First-principles data

| Formula | Symmetry | Theory | Result |
|---|---|---|---|
| tetragonal Pd5AgP | P4/mmm | LDA | unit-cell volume (Z = 1) 101.9 Å³ |
| monoclinic Pb2SnSTe2 | Cm | PBEsol | cell volume 358.1 Å³; number of atoms in the cell 12 |
| trigonal Zn2NCl | P3m1 | AM05 | volume of the conventional unit cell (Z = 1) 64.31 Å³; volume per atom 16.08 Å³ |
| trigonal RbNiSbF6 | P3 | r²SCAN | volume of the conventional unit cell 153.2 Å³; number of atoms in the cell 9 |
| tetragonal AgLaZnIn2 | I-4m2 | OFR2 | unit-cell volume 232.9 Å³; number of atoms in the cell 10; volume per atom 23.29 Å³ |
| monoclinic MgSnSSe | C2/m | PET-OMAD-S+D3(BJ) (machine-learned potential) | volume of the unit cell 338.9 Å³; number of atoms in the cell 16 |
| tetragonal PtPdZn | I4mm | HISS | unit cell volume (6 atoms) 85.95 Å³ |
| monoclinic Li6Pb4TaNbN8 | C2 | PET-MAD-S 1.6 (machine-learned potential) | unit-cell volume 610.4 Å³; number of formula units Z 2 |
| monoclinic ZrTi3Si4 | Pm | PBEsol | volume of the conventional unit cell (8 atoms) 122.0 Å³ |
| tetragonal Ba4AgCu3S4F4 | P4/nmm | HSE06 | unit cell volume (32 atoms) 630.7 Å³ |
| tetragonal KNi2S2 | I4/mmm | vdW-DF-cx | unit cell volume 172.9 Å³; number of formula units Z 2 |
| cubic Ca3PbS | Pm-3m | r²SCAN | volume of the conventional unit cell 150.2 Å³; number of formula units Z 1 |
| trigonal Cs2PdC2 | P-3m1 | PBE | volume of the conventional unit cell (Z = 1) 151.4 Å³; volume per atom 30.28 Å³ |
| monoclinic C2CuN2Se2 | C2/m | r2SCAN+D3(BJ) | volume of the unit cell 247.7 Å³; number of formula units Z 2 |
| hexagonal MoTaSe4 | P-6m2 | rev-vdW-DF2 | cell volume V (6 atoms) 127.7 Å³; volume per atom 21.29 Å³ |
| rhombohedral CuAsSe2 | R3m | PBE | volume of the unit cell (hexagonal axes) 293.8 Å³; number of formula units Z 3 |